DFT results

| crystal | symmetry | system | theory | remark | result |
|---|---|---|---|---|---|
| CaCuVTe$_3$ | P2$_1$/m, no. 11 | at T = 300 K | r²SCAN+rVV10 | - | phonon frequency below which 50% of the heat is carried 31 1/cm; phonon frequency below which 90% of the heat is carried 95 1/cm |
| AgCuHgSnTe$_4$ | I$\bar{4}$, no. 82 | Li interstitial defect (Li$_{i}$) | a hydrogen-like model (on r²SCAN's band mass) | a hydrogen-like estimate | donor ionization energy 0.01 eV; deepest defect transition level, from the nearer of the VBM and CBM 0.01 eV |